Computed values

According to DFT-r2SCAN, Zr3IrS (Cmcm) has an interband part of Im ε(ω) at a photon energy of 3 eV of 11 and an interband part of Im ε(ω) at a photon energy of 5 eV of 9.3.
According to DFT-r2SCAN, Sr2Ga3Ge4 (Cmce) has an interband part of Im ε(ω) at a photon energy of 3 eV of 18 and an interband part of Im ε(ω) at a photon energy of 5 eV of 5.8.
At the DFT-r2SCAN level, Sr2AgAl3Ge4 (P-4m2, no. 115) shows an interband part of Im ε(ω) at a photon energy of 0.5 eV of 42, an interband part of Im ε(ω) at a photon energy of 0.75 eV of 22, an interband part of Im ε(ω) at a photon energy of 1 eV of 15, an interband part of Im ε(ω) at a photon energy of 1.25 eV of 8.2, an interband part of Im ε(ω) at a photon energy of 1.5 eV of 9.7 and an interband part of Im ε(ω) at a photon energy of 2 eV of 20.
According to DFT-r2SCAN, VNiAs2 (Pnma, no. 62) has an interband part of Im ε(ω) at a photon energy of 3 eV of 19 and an interband part of Im ε(ω) at a photon energy of 5 eV of 13.